MnFeCo20Ni2 in Amm2
functional: MEAM (force field)
conventional cell volume (48 atoms): 532.7 Å³

NaTl₄ in C2/m
functional: r²SCAN
conventional cell volume: 292.3 Å³
number of atoms in the cell: 10

Pt2GeP2S in P21
functional: HSE
conventional cell volume: 193.2 Å³
number of atoms in the cell: 12

CaMn₄Ge₆ in I4̄2m
functional: r²SCAN
conventional cell volume: 384.6 Å³
number of formula units Z: 2
volume per atom: 17.48 Å³

TaI₄Br in Pmmn
functional: r2SCAN+D4
conventional cell volume (12 atoms): 552.1 Å³

Ag₃Cr₂F₁₂ in P3̄
functional: r2SCAN+U
conventional cell volume (17 atoms): 347.6 Å³

KLiZnTe₂ in I4̄m2
functional: HSE
conventional cell volume (Z = 2): 290.1 Å³

Sc2SeI2 in P-3m1
functional: r²SCAN
conventional cell volume (Z = 1): 144.0 Å³

YTlSSe in P63mc
functional: HSE
conventional cell volume: 222.0 Å³
number of atoms in the cell: 8

Mn₂ZnO₆ in P3̄1m
functional: PET-OMat-S (machine-learned potential)
conventional cell volume (Z = 1): 92.26 Å³

beta-copper monoiodide in P6₃mc
functional: r2SCAN+D3(BJ)
remark: doubtful
conventional cell volume (Z = 2): 106.7 Å³

Mo3Al5 in Fmm2
functional: SCAN
conventional cell volume: 488.5 Å³
number of formula units Z: 4
volume per atom: 15.27 Å³